DFT results

When mobile electrons in O1 P1 Sb1 Sr4 (I4mm) is calculated with r2SCAN with spin–orbit coupling, the maximum PF/τ at 300 K is 2.7 ×10¹⁰ W/(m K² s) and the maximum PF/τ at 600 K is 7.2 ×10¹⁰ W/(m K² s). We ran HSE06 with spin–orbit coupling on p-type carriers in germanium triphosphide (R-3m) and found that its maximum PF/τ at 300 K is 0.25 ×10¹⁰ W/(m K² s), its maximum PF/τ at 600 K is 1.1 ×10¹⁰ W/(m K² s) and its maximum PF/τ at 900 K is 2.5 ×10¹⁰ W/(m K² s). We ran HSE06 with spin–orbit coupling on mobile electrons in Ba2 In1 S5 Sb1 (Cmc2_1) and found that its maximum PF/τ at 300 K is 13 ×10¹⁰ W/(m K² s), its maximum PF/τ at 600 K is 27 ×10¹⁰ W/(m K² s) and its maximum PF/τ at 900 K is 38 ×10¹⁰ W/(m K² s). When electrons in AgIn2SbTe2 (Cmc21) is calculated with r2SCAN with spin–orbit coupling (remark: The undoped crystal's own electrons and holes change the coefficient by 10 μV/K or more up to 10¹⁸ per cm³ at 600 K and up to 10¹⁹ at 900 K, and the second set's often at heavier doping and lower temperature too. Those values hang on the gap, and on giving electrons and holes the same relaxation time. r2SCAN usually makes a gap too narrow. HSE06 gives these bands a gap of 0.35 eV), the maximum PF/τ at 300 K is 13 ×10¹⁰ W/(m K² s), the maximum PF/τ at 600 K is 35 ×10¹⁰ W/(m K² s) and the maximum PF/τ at 900 K is 50 ×10¹⁰ W/(m K² s). When mobile electrons in CrB-type vanadium monoboride (Cmcm) is calculated with r2SCAN with spin–orbit coupling (remark: The undoped crystal's own electrons and holes change the coefficient by 10 μV/K or more up to 10²¹ per cm³ at 300 K, up to 10²¹ at 600 K and up to 10²¹ at 900 K, and the second set's often at heavier doping and lower temperature too. Those values hang on the overlap, and on giving electrons and holes the same relaxation time. r2SCAN can close a real gap. HSE06 gives these bands no gap), the maximum PF/τ at 300 K is 12 ×10¹⁰ W/(m K² s), the maximum PF/τ at 600 K is 33 ×10¹⁰ W/(m K² s) and the maximum PF/τ at 900 K is 47 ×10¹⁰ W/(m K² s). We ran HSE06 with spin–orbit coupling on p-type carriers in kesterite copper magnesium tin selenide and found that its maximum PF/τ at 300 K is 13 ×10¹⁰ W/(m K² s), its maximum PF/τ at 600 K is 40 ×10¹⁰ W/(m K² s) and its maximum PF/τ at 900 K is 67 ×10¹⁰ W/(m K² s). When holes in BeCdSi2P4 (I-4) is calculated with r2SCAN with spin–orbit coupling, the maximum PF/τ at 300 K is 21 ×10¹⁰ W/(m K² s), the maximum PF/τ at 600 K is 62 ×10¹⁰ W/(m K² s) and the maximum PF/τ at 900 K is 96 ×10¹⁰ W/(m K² s). When holes in Cu2BeSnS4 (I-42m) is calculated with HSE06 with spin–orbit coupling, the maximum PF/τ at 300 K is 9.3 ×10¹⁰ W/(m K² s), the maximum PF/τ at 600 K is 33 ×10¹⁰ W/(m K² s) and the maximum PF/τ at 900 K is 62 ×10¹⁰ W/(m K² s).